r2SCAN shifted to the HSE06 gap predicts that CdLi2Cs2F6 (#12) has a refractive index n (λ → ∞) of 1.48, a high-frequency dielectric constant of 2.20, an index of refraction at 589 nm of 1.49, a Δn (long-wavelength limit) of 0.014, a Δn(589 nm) of 0.015 and an Abbe number of 82.

r2SCAN+rVV10 shifted to the HSE06 gap gives Li2KAsBr6 (#148) a refractive index n (λ → ∞) of 2.01, a high-frequency dielectric constant of 4.06, an index of refraction at 589 nm of 2.12, a Δn (long-wavelength limit) of 0.050, a Δn(589 nm) of 0.066 and an Abbe number of 13.